First-principles data

With DFT (r2SCAN), we obtain for the Rh-Pd-Pt compound RhPd4Pt5 (space group P4/mmm) a ρλ along the worst axis of 8.43 ×10⁻¹⁶ Ω m² and a current spin polarisation P of 9 %.
With DFT (r2SCAN), we obtain for LaMgPd2Zn2 (space group P-3m1) a ρλ along the worst axis of 24.9 ×10⁻¹⁶ Ω m².